At the HSE06+SOC level, CaRu2P2 (I4/mmm) shows a S (undoped, 300 K) of -1 μV/K, a S (undoped, 600 K) of -2 μV/K and a S (undoped, 900 K) of -2 μV/K.

According to r2SCAN+U, FeNa3O12S3 (#148) has a magnetization M of 0.0 μ_B/atom.

At the DFT-PBEsol level, TaPt2 (Immm) shows a lowest ω_opt(Γ) (< 0 if imaginary) of 109.6 cm-1, an e-ph coupling constant of 0.404 and an electronic mean free path at T = 300 K of 9.143 nm.

According to DFT-r2SCAN, SbTa5 (#65) has an ε″ (interband, 3 eV) of 16 and an ε″ (interband, 5 eV) of 15.

At the r2SCAN+rVV10 level, kagome metal potassium vanadium antimonide shows an ε″ (interband, 3 eV) of 12 and an ε″ (interband, 5 eV) of 10.

At the DFT-r2SCAN level, cadmium telluride (CdTe) shows a calculated E_g of 1.2 eV. In experiments on it, the band gap is 1.45 eV (298 K).

According to DFT-r2SCAN, CdRb2SiTe4 (#121) has a calculated lowest direct bandgap of 1.632 eV.

At the r2SCANh level, Mo6N12TiZn4 (#149) shows a static dielectric constant of 31.

According to HSEsol+SOC, Lu2Rh5B4 (Fmmm) has a volume of 13 Å³ per atom.

At the DFT-r2SCAN level, Nb3O6Zr (#148) shows a volume of 14 Å³ per atom.

At the r2SCAN+U level, Co(VO)2(PO4)2·4H2O (#2) shows a mean atoms-in-molecules (AIM) charge on Co of 1.52 e, a mean atoms-in-molecules (AIM) charge on V of 2.17 e, a mean atoms-in-molecules (AIM) charge on H of 0.64 e, a mean atoms-in-molecules (AIM) charge on P of 3.89 e and a mean atoms-in-molecules (AIM) charge on O of -1.34 e.

According to r2SCAN+U, Ba3Sc2PuO9 (P-3m1) has a magnetization M of 0.1 μ_B/atom.

At the r2SCAN+rVV10 level, CuLiSe4SnSr (#82) shows a magnetization M of 0.0 μ_B/atom.

According to GFN1-xTB (tight binding), Zr2SeS (Imma) (remark: doubtful: it relaxed to a cell whose proportions differ from the given one's by over 8%) has a volume of 21 Å³ per atom.

According to DFT-PBEsol, 3C-SiC (F-43m) (+3% biaxial strain in the (111) plane) has a lowest ω_opt(Γ) (< 0 if imaginary) of 724.2 cm-1.

At the r2SCAN+rVV10 level, ordered K0.5Na0.5CeSe2 (#10) shows a hull distance of 15 meV per atom, an energy of cohesion of 4.67 eV atom⁻¹ and a D_calc of 4.63 g cm⁻³.

According to DFT-r2SCAN, AuF2Li (#166) has an electron eff. mass (ab plane) of 3.1 m0 and an electron m* (∥ c) of 0.52 m0.

According to DFT-r2SCAN, CaHf2Ir3 (#123) has a total DOS at the Fermi energy calculated with SOC of 0.43 per eV per atom and a cohesive energy per atom with spin-orbit coupling (SOC) of 6.41 eV atom⁻¹.

According to DFT-r2SCAN, In3PdSr2 (#194) has a shear modulus G of 29.1 GPa, a Young's modulus (Y) of 73.1 GPa, a negative ratio of transverse to axial strain of 0.26, a D_calc of 6.64 g cm⁻³, a bulk modulus of 50.4 GPa and an A_U of 0.04.

According to DFT-r2SCAN, Au4Cu3Mg (#51) has a total DOS at the Fermi energy calculated with SOC of 0.30 per eV per atom.

According to r2SCAN+rVV10, osmium tetroxide (OsO4) (#121) has a hull distance of 6 meV per atom, an energy of cohesion of 5.01 eV atom⁻¹, a D_calc of 5.61 g cm⁻³ and a ΔH_f (incl. SOC) of -1.013 eV atom⁻¹. In the lab, OsO4 (monoclinic, C2/c) shows a density of 5.1 g/cm³ (298 K) and a formation enthalpy of -393.7 kJ/mol, or -0.8161 eV/atom (298 K).

According to DFT-r2SCAN, Al3Co2Ti (#123) has a mean atoms-in-molecules (AIM) charge on Ti of 0.73 e, a mean atoms-in-molecules (AIM) charge on Co of -2.23 e and a mean atoms-in-molecules (AIM) charge on Al of 1.24 e.

According to DFT-r2SCAN, Er6Co30P19 (P-6) has a volume of 12 Å³ per atom.

At the r2SCAN+rVV10 level, C2H5N3NaO4PS (#2) (remark: without LO-TO splitting) shows a highest Γ-point phonon frequency of 3579 cm-1.